Q: What does r2SCANh give for MoCrNa$_{2}$S$_{4}$ (P3m1)?
A: The cell volume is 147.1 Å³ and the number of atoms in the cell is 8.

Q: What does hybrid DFT (HSE06) give for Sn$_{3}$Lu$_{4}$O$_{12}$ (P$\bar{1}$)?
A: The cell volume is 240.0 Å³ and the number of formula units Z is 1.

Q: What does r2SCAN-L give for Al$_{12}$AuPtSr$_{2}$ (I4/mmm)?
A: The cell volume (Z = 2) is 640.9 Å³.

Q: What does r2SCAN+U give for MoY$_{2}$Li$_{2}$O$_{5}$ (P$\bar{1}$)?
A: The cell volume (Z = 2) is 253.6 Å³.

Q: What does r2SCAN+D3(BJ) give for TlBi$_{2}$O$_{4}$F (C2/m)?
A: The cell volume (16 atoms) is 231.3 Å³ and the volume per atom is 14.45 Å³.

Q: What does DFT (PBEsol) give for BaCaTi2O6 (Fm-3m)?
A: The cell volume is 482.0 Å³ and the number of atoms in the cell is 40.

Q: What does HSEsol give for SrCN2 (I4/mcm)?
A: The cell volume (16 atoms) is 216.3 Å³ and the volume per atom is 13.52 Å³.

Q: What does r2SCAN+rVV10 give for C$_{16}$H$_{14}$O$_{2}$ (P2$_{1}$)?
A: The cell volume (64 atoms) is 585.0 Å³.

Q: What does DFT (PBEsol) give for HgCdMg$_{4}$Se$_{6}$ (P1)?
A: The cell volume is 322.9 Å³ and the number of formula units Z is 1.

Q: What does hybrid DFT (HSE06) give for Au$_{3}$CuY$_{2}$Mg$_{2}$ (I4mm)?
A: The cell volume is 323.3 Å³ and the number of formula units Z is 2.

Task: estimate the DFT (r2SCAN) result for Ru$_{6}$Nb$_{5}$Sb (Immm).
Answer: cell volume (Z = 2) 380.4 Å³

Task: estimate the GFN1-xTB (tight binding) result for AgCl (P6$_{3}$mc).
Answer: cell volume (4 atoms) 110.7 Å³

Q: What does r2SCAN+rVV10 give for BiCu2Te3 (Cc)?
A: The cell volume (24 atoms) is 694.1 Å³.

Task: estimate the DFT (PBEsol) result for AuSr$_{2}$As (R$\bar{3}$m).
Answer: cell volume (hexagonal axes) 370.7 Å³ and number of formula units Z 3

Q: What does revPBE+D3 give for tetragonal BiOBr (P4/nmm)?
A: The cell volume is 123.4 Å³ and the number of formula units Z is 2.

Q: What does HSEsol+SOC give for Al$_{3}$NbTi$_{2}$ (Cmmm)?
A: The cell volume is 189.9 Å³ and the number of atoms in the cell is 12.

Task: estimate the DFT (PBEsol) result for post-perovskite SnCaO$_{3}$.
Answer: cell volume (Z = 4) 242.8 Å³

Q: What does DFT (r2SCAN) give for ZrPtGa (P-62c)?
A: The cell volume (18 atoms) is 315.9 Å³.

Task: estimate the DFT (r2SCAN) result for Cs3BaEu4Mo8O32 (F222).
Answer: cell volume 3087 Å³, number of atoms in the cell 192 and volume per atom 16.08 Å³

Q: What does DFT (PBEsol) give for PbCoMnZr (F$\bar{4}$3m) (remark: not the ground state; doubtful: the cells may be in different spin or electronic states, so their differences needn't come from the stated change)?
A: The cell volume (Z = 4) is 260.5 Å³.

Task: estimate the hybrid DFT (HSE06) result for ZnCu$_{2}$RuSc$_{4}$ (R$\bar{3}$m).
Answer: cell volume (hexagonal axes) 419.0 Å³ and number of atoms in the cell 24

Task: estimate the MACE-MPA-0 (machine-learned potential) result for Sn$_{8}$AuPd (C222).
Answer: cell volume (20 atoms) 507.9 Å³

Task: estimate the DFT (r2SCAN) result for Sc$_{6}$PdSe$_{3}$S$_{2}$ (C2/m).
Answer: cell volume (Z = 2) 467.5 Å³ and volume per atom 19.48 Å³

Task: estimate the DFT (r2SCAN) result for MoW$_{2}$Si$_{6}$ (C222).
Answer: cell volume 240.2 Å³ and number of formula units Z 2

Task: estimate the DFT (PBE) result for VTlCs$_{2}$S$_{4}$ (I$\bar{4}$2m).
Answer: cell volume (Z = 2) 544.0 Å³

Task: estimate the DFT (r2SCAN) result for Ca2MgIr3Ga4 (P-4m2).
Answer: cell volume 186.6 Å³ and number of formula units Z 1

Q: What does optPBE-vdW give for AlFe$_{3}$ (Pm$\bar{3}$n)?
A: The cell volume is 97.15 Å³ and the number of formula units Z is 2.

Task: estimate the DFT (r2SCAN) result for Hf3Zr3CoGa2 (P-62m).
Answer: cell volume 174.7 Å³, number of atoms in the cell 9 and volume per atom 19.41 Å³

Task: estimate the hybrid DFT (HSE06) result for WZr$_{4}$C$_{4}$ (I4/m).
Answer: cell volume (18 atoms) 242.9 Å³

Task: estimate the DFT (LDA) result for Zn$_{3}$SeTe$_{2}$ (I$\bar{4}$m2).
Answer: cell volume (12 atoms) 301.6 Å³

Q: What does DFT (PBE) give for CrCo$_{2}$Si Heusler alloy?
A: The cell volume is 178.9 Å³, the number of formula units Z is 4 and the volume per atom is 11.18 Å³.

Q: What does PET-OMat-S (machine-learned potential) give for ordered Hf$_{0.5}$Ti$_{0.5}$N (P4/mmm)?
A: The cell volume (4 atoms) is 43.11 Å³.